Calculated properties

r2SCAN gives Zr$_{54}$Ti$_{24}$Ni$_{22}$ metallic glass (remark: a learned potential made the glass) a density of states at the Fermi level of 1.1 per eV per atom and an unrenormalized Sommerfeld coefficient γ of 3.1 ×10⁻⁴ k_B/K per atom.
r2SCAN+U predicts that ThCr$_{2}$KO$_{8}$ in C2 has a density of states at the Fermi level of 0.39 per eV per atom, a γ$_{band}$ of 11.0 mJ/(mol K²), a calculated density of 3.78 g/cm³, an E$_{form}$ (SOC) of -2.388 eV per atom and a N(E$_{F}$) with SOC of 0.39 per eV per atom.
r2SCAN gives amorphous Zr75Ni25 (remark: a learned potential made the glass) a density of states at the Fermi level of 1 per eV per atom and an unrenormalized Sommerfeld coefficient γ of 2.9 ×10⁻⁴ k_B/K per atom.
r2SCAN predicts that amorphous Mo72Ti16Nb12 (remark: a learned potential made the glass; some cells are partly ordered) has a density of states at the Fermi level of 0.90 per eV per atom and an unrenormalized Sommerfeld coefficient γ of 2.5 ×10⁻⁴ k_B/K per atom.
r2SCAN predicts that W$_{80}$Cu$_{15}$P$_{5}$ metallic glass (remark: a learned potential made the glass) has a density of states at the Fermi level of 0.61 per eV per atom and an unrenormalized Sommerfeld coefficient γ of 1.7 ×10⁻⁴ k_B/K per atom.
r2SCAN gives Ni$_{54}$Ti$_{27}$Zr$_{19}$ metallic glass (remark: a learned potential made the glass) a density of states at the Fermi level of 0.84 per eV per atom and an unrenormalized Sommerfeld coefficient γ of 2.4 ×10⁻⁴ k_B/K per atom.
r2SCAN predicts that Ti$_{56}$Zr$_{32}$Al$_{12}$ metallic glass (remark: a learned potential made the glass; some cells are partly ordered) has a density of states at the Fermi level of 1.1 per eV per atom and an unrenormalized Sommerfeld coefficient γ of 3.2 ×10⁻⁴ k_B/K per atom.
r2SCAN predicts that Ru$_{2}$Sm$_{5}$ in C2/c has a density of states at the Fermi level of 0.79 per eV per atom, a γ$_{band}$ of 13.02 mJ/(mol K²) and a calculated density of 8.32 g/cm³.
r2SCAN gives Ta$_{73}$Ni$_{27}$ metallic glass (remark: a learned potential made the glass; some cells are partly ordered) a density of states at the Fermi level of 0.85 per eV per atom and an unrenormalized Sommerfeld coefficient γ of 2.4 ×10⁻⁴ k_B/K per atom.
r2SCAN gives Al$_{20}$Ca$_{60}$Ga$_{20}$ metallic glass (remark: a learned potential made the glass) a density of states at the Fermi level of 0.59 per eV per atom and an unrenormalized Sommerfeld coefficient γ of 1.7 ×10⁻⁴ k_B/K per atom.
r2SCAN predicts that amorphous Ca68Zr20B7P5 (remark: a learned potential made the glass; the alloy has partly unmixed) has a density of states at the Fermi level of 1 per eV per atom and an unrenormalized Sommerfeld coefficient γ of 2.9 ×10⁻⁴ k_B/K per atom.
r2SCAN gives amorphous Ti46P24Ta15Zr15 (remark: a learned potential made the glass) a density of states at the Fermi level of 0.82 per eV per atom and an unrenormalized Sommerfeld coefficient γ of 2.3 ×10⁻⁴ k_B/K per atom.
r2SCAN predicts that Ti$_{55}$Ta$_{30}$Cu$_{15}$ metallic glass (remark: a learned potential made the glass; some cells are partly ordered) has a density of states at the Fermi level of 1.1 per eV per atom and an unrenormalized Sommerfeld coefficient γ of 3.0 ×10⁻⁴ k_B/K per atom.
r2SCAN gives amorphous Mo59Ta29Ni12 (remark: a learned potential made the glass; some cells are partly ordered) a density of states at the Fermi level of 0.84 per eV per atom and an unrenormalized Sommerfeld coefficient γ of 2.4 ×10⁻⁴ k_B/K per atom.
r2SCAN predicts that Zr$_{67}$W$_{33}$ metallic glass (remark: a learned potential made the glass; some cells are partly ordered) has a density of states at the Fermi level of 1 per eV per atom and an unrenormalized Sommerfeld coefficient γ of 2.9 ×10⁻⁴ k_B/K per atom.
r2SCAN predicts that Rh$_{2}$Sm$_{3}$ in R$\bar{3}$ has a density of states at the Fermi level of 0.60 per eV per atom, a γ$_{band}$ of 7.10 mJ/(mol K²) and a calculated density of 8.94 g/cm³.
r2SCAN gives Ni$_{50}$B$_{34}$W$_{10}$Ta$_{6}$ metallic glass (remark: a learned potential made the glass) a density of states at the Fermi level of 0.51 per eV per atom and an unrenormalized Sommerfeld coefficient γ of 1.4 ×10⁻⁴ k_B/K per atom.
r2SCAN predicts that W$_{72}$Ti$_{28}$ metallic glass (remark: a learned potential made the glass; some cells are partly ordered) has a density of states at the Fermi level of 0.81 per eV per atom and an unrenormalized Sommerfeld coefficient γ of 2.3 ×10⁻⁴ k_B/K per atom.
r2SCAN predicts that Mg$_{70}$Cu$_{21}$Au$_{9}$ metallic glass (remark: a learned potential made the glass) has a density of states at the Fermi level of 0.28 per eV per atom and an unrenormalized Sommerfeld coefficient γ of 0.81 ×10⁻⁴ k_B/K per atom.
r2SCAN gives La$_{50}$Ti$_{50}$ metallic glass (remark: a learned potential made the glass; the alloy has partly unmixed) a density of states at the Fermi level of 1.3 per eV per atom and an unrenormalized Sommerfeld coefficient γ of 3.6 ×10⁻⁴ k_B/K per atom.
r2SCAN gives a-B$_{40}$Mo$_{34}$W$_{16}$Si$_{10}$ (remark: a learned potential made the glass) a density of states at the Fermi level of 0.42 per eV per atom and an unrenormalized Sommerfeld coefficient γ of 1.19 ×10⁻⁴ k_B/K per atom.
r2SCAN gives Zr$_{67}$Cu$_{33}$ metallic glass (remark: a learned potential made the glass) a density of states at the Fermi level of 0.95 per eV per atom and an unrenormalized Sommerfeld coefficient γ of 2.6 ×10⁻⁴ k_B/K per atom.
r2SCAN gives Tl$_{3}$Tb$_{5}$ in I4/mcm a density of states at the Fermi level of 0.50 per eV per atom, a γ$_{band}$ of 9.44 mJ/(mol K²), a calculated density of 10.24 g/cm³, a total magnetic moment without the 4f contribution of 1.11 μB per formula unit and an E$_{form}$ (SOC) of -0.499 eV per atom.
r2SCAN gives Ni$_{44}$Au$_{31}$P$_{25}$ metallic glass (remark: a learned potential made the glass; the alloy has partly unmixed) a density of states at the Fermi level of 0.42 per eV per atom and an unrenormalized Sommerfeld coefficient γ of 1.19 ×10⁻⁴ k_B/K per atom.